DFT results

HSE06 predicts that CdMgS3Zn [#186] has a cell volume V (Z = 2) of 272.0 Å³.
r²SCAN gives NaNi3O6 [#12] a cell volume V of 229.2 Å³ and a number of atoms in the cell of 20.
HSE06 predicts that Ac2H2SeTe [#164] has a cell volume V (6 atoms) of 140.7 Å³.
r2SCAN+rVV10 predicts that AlGa2P3 [#156] has a cell volume V (6 atoms) of 121.1 Å³.
PBEsol predicts that BaCa2Mg2Sn2 [R-3m] has a cell volume V (hexagonal axes, 21 atoms) of 631.3 Å³.
GFN1-xTB (tight binding) gives SZr [#129] a cell volume V (Z = 2) of 80.30 Å³.
vdW-DF2 gives S3Se2Sn4Sr [#71] a cell volume V (Z = 2) of 589.9 Å³.
r2SCAN+rVV10 predicts that AsCaNSr2 [#74] has a cell volume V (Z = 4) of 486.0 Å³.
r2SCAN+D3(BJ)-ATM predicts that FrK3I4 [Cmmm] has a cell volume V of 767.4 Å³ and a number of formula units Z of 2.
r2SCAN-L predicts that AsAu2BBa [#107] has a cell volume V of 239.9 Å³, a number of atoms in the cell of 10 and a volume per atom of 23.99 Å³.
HSE06 predicts that GaS2Se4Y3 [#1] has a cell volume V of 498.5 Å³ and a number of formula units Z of 2.
r2SCAN+rVV10 predicts that OSe4Sr5 [#79] has a cell volume V of 558.6 Å³ and a number of atoms in the cell of 20.
PBEsol predicts that Bi2GaIn2P [#156] has a cell volume V of 188.7 Å³ and a number of formula units Z of 1.
PBEsol gives AsCdClZn [#160] a cell volume V (hexagonal axes, 12 atoms) of 304.3 Å³.
PET-OMAD-S (machine-learned potential) predicts that rock-salt LaN has a cell volume V of 147.8 Å³, a number of atoms in the cell of 8 and a volume per atom of 18.47 Å³.
WC predicts that ordered Na0.5K0.5CdAs [#99] has a cell volume V (6 atoms) of 150.3 Å³ and a volume per atom of 25.05 Å³.
PBE gives CrB-type NiZr a cell volume V (8 atoms) of 134.5 Å³.
r2SCAN+rVV10 gives AgGeInS4 [#82] a cell volume V of 321.7 Å³ and a number of formula units Z of 2.
r²SCAN gives NiIr [P4/nmm] a cell volume V (4 atoms) of 50.16 Å³.
r²SCAN gives Hf3Ni4Zn2 [#12] a cell volume V (18 atoms) of 266.4 Å³.
rMS-RPBEl predicts that N5OV6 [#139] has a cell volume V (Z = 2) of 244.1 Å³.
r²SCAN predicts that NaZn(CO3)(OH) [#7] has a cell volume V (16 atoms) of 167.7 Å³.
AM05 predicts that Cd3MnTe4 [R3m] has a cell volume V (hexagonal axes, 24 atoms) of 810.6 Å³ and a volume per atom of 33.78 Å³.
PBEsol gives AsGe3Ni4 [#6] a cell volume V of 106.2 Å³ and a number of atoms in the cell of 8.
r²SCAN predicts that B2 CuZr has a cell volume V (2 atoms) of 34.46 Å³.
HSE06 gives Ta2Mo3N5 [P-6m2] a cell volume V of 102.1 Å³ and a number of formula units Z of 1.
MACE-MPA-0+D3(BJ) (machine-learned potential) predicts that ordered Hf0.5Ti0.5O2 [#7] has a cell volume V (12 atoms) of 130.4 Å³.
r2SCAN+rVV10 gives ordered PbS0.125Se0.875 [#47] a cell volume V of 456.3 Å³ and a number of atoms in the cell of 16.
BLYP gives B2 IrAl [Pm-3m] a cell volume V (2 atoms) of 28.42 Å³.
PBEsol predicts that CdF3HMg [#63] has a cell volume V (Z = 4) of 299.0 Å³.
HSE06 predicts that O6Ra2SeZn [#225] has a cell volume V (Z = 4) of 532.4 Å³.
HSE06 gives ordered BaRuAs0.75P0.25 [#107] a cell volume V of 682.8 Å³, a number of atoms in the cell of 24 and a volume per atom of 28.45 Å³.